crystal  space group  theory  result
trigonal C2Ge5Sn  P3m1, trigonal  rev-vdW-DF2  volume of the conventional unit cell (8 atoms) 140.7 Å³
tetragonal Al2As7Ga2In3  I-4m2, tetragonal  HSE06  volume of the conventional unit cell 705.7 Å³; number of formula units Z 2; volume per atom 25.20 Å³
rhombohedral molybdenum disulphide  -  LDA  volume of the conventional unit cell (hexagonal axes, Z = 3) 152.5 Å³; volume per atom 16.94 Å³
trigonal HfN3TiZr  P3m1, trigonal  SevenNet-0 (machine-learned potential)  volume of the conventional unit cell (Z = 1) 67.27 Å³
rhombohedral Au3Bi2CsKNa  R3m, rhombohedral  AM05  volume of the conventional unit cell (hexagonal axes) 735.1 Å³; number of formula units Z 3
ZrS2  P42/nmc  GFN1-xTB (tight binding)  volume of the conventional unit cell (Z = 2) 125.8 Å³; volume per atom 20.96 Å³
hexagonal N4Si2Ti  P63/mmc, hexagonal  r²SCAN  volume of the conventional unit cell (14 atoms) 146.4 Å³; volume per atom 10.46 Å³
cubic Lu4O  Pm-3m, cubic  r²SCAN  volume of the conventional unit cell (5 atoms) 110.7 Å³
Eu3Dy2Si3  I4/mcm  r²SCAN  volume of the conventional unit cell (Z = 20) 4230 Å³
tetragonal Cu3Mg4Ru  P4/mmm, tetragonal  PBEsol  volume of the conventional unit cell 119.0 Å³; number of formula units Z 1
rhombohedral C2NbSb  R3m, rhombohedral  PBE+D3(BJ)  volume of the conventional unit cell (hexagonal axes, Z = 3) 215.1 Å³; volume per atom 17.92 Å³
orthorhombic NbO6SrW  Pmn21, orthorhombic  r²SCAN  volume of the conventional unit cell 472.0 Å³; number of formula units Z 4; volume per atom 13.11 Å³
tetragonal B2InIr2  I4/mmm, tetragonal  r²SCAN  volume of the conventional unit cell (10 atoms) 126.2 Å³
orthorhombic CoCs2S2  Ibam, orthorhombic  r²SCAN  volume of the conventional unit cell (Z = 4) 634.4 Å³
L12 MnNi3  -  PBE  volume of the conventional unit cell (Z = 1) 45.36 Å³; volume per atom 11.34 Å³
tetragonal AgHf2  I4/mmm, tetragonal  PBEsol  volume of the conventional unit cell (Z = 2) 119.0 Å³